Crystal, Space group, Case, Method, Remark, Result
ReO3F, "P2/c, No. 13", at 300 K, r2SCAN+rVV10, -, phonon thermal conductivity along the a axis 3.3 W/m·K; lattice contribution to the b-axis thermal conductivity 0.93 W/m·K; κ_ph ∥ c 0.89 W/m·K
BaGa2Te2S2, Cccm, at 600 K, r2SCAN+rVV10, -, "lattice contribution to the thermal conductivity 0.76 W/m·K; κ_lat without phonon-isotope scattering 0.76 W/m·K; κ_L at 100 nm grain size 0.67 W/m·K; thermal diffusivity α (lattice only) 0.58 mm²/s; C_V/V 1.32 MJ/(m³ K); anharmonic linewidth/frequency (heat-capacity-weighted, %) 4.7"
Ge2SbS3, "P2_1/m, No. 11", at 300 K, r2SCAN+rVV10, "metallic, and in good metals electrons carry most of the heat; the lattice part leaves out scattering by electrons, so may be too high", "lattice contribution to the thermal conductivity 2.3 W/m·K; κ_lat without phonon-isotope scattering 2.3 W/m·K; κ_L at 100 nm grain size 1.8 W/m·K; thermal diffusivity α (lattice only) 1.4 mm²/s; C_V/V 1.64 MJ/(m³ K); anharmonic linewidth/frequency (heat-capacity-weighted, %) 3.0"
Nb2O3, "R-3, No. 148", at 600 K, r2SCAN, -, phonon thermal conductivity along the a axis 5.5 W/m·K; lattice contribution to the b-axis thermal conductivity 5.5 W/m·K; κ_ph ∥ c 6.2 W/m·K